Computed values

At the AM05 level, MgPbSi2Sb4 (I-4) (remark: doubtful: it relaxed to a cell whose proportions differ from the given one's by over 8%) shows a unit-cell volume (Z = 2) of 502.1 Å³. At the r²SCAN level, Ca3Al3P (P21/m, no. 11) shows a cell volume V (Z = 2) of 343.1 Å³. According to r2SCAN+rVV10, TiTaCd2 (P4/mmm, no. 123) has a volume of the unit cell of 73.49 Å³ and a number of atoms in the cell of 4. According to r²SCAN, Ti6Al4N3 (R-3m, no. 166) has a unit-cell volume (hexagonal axes, Z = 3) of 521.8 Å³. At the PET-OMat-S (machine-learned potential) level, La2FeSn (R3m, no. 160) (remark: not the ground state) shows a volume of the unit cell (hexagonal axes) of 327.7 Å³ and a number of atoms in the cell of 12. At the r2SCAN+D4 level, LiThNTe (R-3m, no. 166) shows a unit cell volume (hexagonal axes) of 512.5 Å³, a number of formula units Z of 6 and a volume per atom of 21.36 Å³. At the MACE-MPA-0 (machine-learned potential) level, Fe2Ni5Zn (I4/mmm) shows a unit-cell volume (16 atoms) of 183.9 Å³ and a volume per atom of 11.49 Å³. At the LDA level, WSb2 (Pnnm, no. 58) shows a cell volume V of 134.6 Å³ and a number of formula units Z of 2. According to r²SCAN, Gd3Ga2 (P4/mbm, no. 127) has a unit cell volume of 260.3 Å³ and a number of atoms in the cell of 10. According to r2SCAN+rVV10, KSn2Cl5 (I4/mcm) has a unit-cell volume of 860.2 Å³ and a number of atoms in the cell of 32. At the GGA-PBEsol level, Cd2HgF6 (P-3m1, no. 164) shows a unit cell volume of 121.1 Å³ and a number of formula units Z of 1. At the r²SCAN level, Li2InAlSe3S (P1) shows a volume of the conventional unit cell (8 atoms) of 190.5 Å³ and a volume per atom of 23.82 Å³. According to r²SCAN, In3PAsSb (P3m1, no. 156) has a unit cell volume (Z = 1) of 178.3 Å³. According to r²SCAN, SrIn4 (I4/mmm, no. 139) has a cell volume V (Z = 2) of 291.8 Å³. At the r²SCAN level, BeZnS2 (Pmn21) shows a unit-cell volume of 134.8 Å³, a number of atoms in the cell of 8 and a volume per atom of 16.85 Å³. According to PET-OMat-S (machine-learned potential), Ca2PdCuN2 (Pmmm) has a unit cell volume of 97.24 Å³ and a number of atoms in the cell of 6. At the PET-OMat-S (machine-learned potential) level, RbMnTe2 (I-4m2, no. 119) shows a conventional cell volume (Z = 2) of 282.3 Å³. At the PET-MAD-S 1.6+D3(BJ) (machine-learned potential) level, Cs2KLaI6 (Fm-3m) shows a unit cell volume of 2104 Å³ and a number of atoms in the cell of 40. At the MACE-MPA-0 (machine-learned potential) level, In2Ga3P2As3 (Imm2, no. 44) shows a conventional cell volume of 497.0 Å³ and a number of atoms in the cell of 20. At the r²SCAN level, Mg3Be4CO2N2 (R-3m) shows a unit-cell volume (hexagonal axes) of 286.2 Å³ and a number of formula units Z of 3. At the GGA-PBEsol level, MoFeIrSn (R3m) shows a cell volume V (hexagonal axes, 12 atoms) of 181.0 Å³ and a volume per atom of 15.08 Å³. At the r²SCAN level, K4MgW3O12 (P-1, no. 2) shows a unit-cell volume (Z = 2) of 704.0 Å³. At the LDA level, Pb4SSe2Te (P2/m, no. 10) shows a cell volume V (8 atoms) of 226.4 Å³ and a volume per atom of 28.30 Å³. According to SevenNet-0 (machine-learned potential), PbMgFeH6 (F-43m, no. 216) has a volume of the conventional unit cell (Z = 4) of 321.0 Å³ and a volume per atom of 8.917 Å³. According to r²SCAN, Pd5CdP (P4/mmm, no. 123) has a unit cell volume of 108.4 Å³ and a number of atoms in the cell of 7. According to r²SCAN, Ir10Au22Be15 (Pm, no. 6) has a volume of the unit cell (47 atoms) of 651.9 Å³. According to r2SCAN+rVV10, Ti2CTe2 (P-3m1, no. 164) has a volume of the conventional unit cell (Z = 1) of 94.55 Å³. At the HSE06+D3(BJ) level, SiSe2 (P-3m1, no. 164) shows a cell volume of 60.14 Å³, a number of formula units Z of 1 and a volume per atom of 20.05 Å³. At the HSE06 level, La2PdZnO6 (R-3) shows a conventional cell volume (hexagonal axes, Z = 3) of 369.9 Å³. At the PET-MAD-S 1.6 (machine-learned potential) level, BaAl2O4 (P6322, no. 182) shows a unit cell volume of 208.3 Å³, a number of formula units Z of 2 and a volume per atom of 14.88 Å³. According to revPBE+D3, tetragonal BaTiO3 (P4mm, no. 99) has a unit-cell volume (Z = 1) of 64.70 Å³ and a volume per atom of 12.94 Å³. According to r²SCAN, Li5Tc3O13 (P21, no. 4) has a cell volume (42 atoms) of 604.8 Å³.